Calculated properties

Q: What does DFT (PBEsol) give for MgAgCu (P4/nmm)?
A: The unit cell volume is 93.01 Å³, the number of atoms in the cell is 6 and the volume per atom is 15.50 Å³.

Q: What does r2SCAN+D3(BJ) give for Ag2HgSiTe4 (I-42m)?
A: The unit cell volume is 495.3 Å³ and the number of atoms in the cell is 16.

Q: What does r2SCAN meta-GGA give for Ga8SbP7 (F-43m)?
A: The unit cell volume (64 atoms) is 1361 Å³.

Q: What does r2SCAN+D3(BJ) give for GaBrI2 (P-1)?
A: The unit cell volume is 313.4 Å³ and the number of atoms in the cell is 8.

Q: What does PET-OMat-S (machine-learned potential) give for In2AlN3 (P-3m1)?
A: The unit cell volume is 137.9 Å³, the number of formula units Z is 2 and the volume per atom is 11.50 Å³.

Q: What does r2SCAN meta-GGA give for Ti3MoCo2 (Cmmm)?
A: The unit cell volume (Z = 4) is 337.9 Å³ and the volume per atom is 14.08 Å³.

Q: What does r2SCAN meta-GGA give for YRuSi (Pnma)?
A: The unit cell volume (Z = 4) is 214.2 Å³ and the volume per atom is 17.85 Å³.

Q: What does r2SCAN meta-GGA give for Be3CrN4 (P-43m)?
A: The unit cell volume is 65.12 Å³ and the number of atoms in the cell is 8.

Q: What does PET-OMAD-S (machine-learned potential) give for ZnSnN2 (R3m)?
A: The unit cell volume (hexagonal axes) is 162.1 Å³, the number of atoms in the cell is 12 and the volume per atom is 13.51 Å³.

Q: What does r2SCAN meta-GGA give for ScZr2Sb (Cmcm)?
A: The unit cell volume is 376.0 Å³ and the number of atoms in the cell is 16.

Q: What does r2SCAN meta-GGA give for CsNbN2 (Fd-3m)?
A: The unit cell volume is 703.7 Å³ and the number of atoms in the cell is 32.

Q: What does HSE06 hybrid DFT give for Ag2InGaS4 (P-3m1)?
A: The unit cell volume (8 atoms) is 178.8 Å³ and the volume per atom is 22.35 Å³.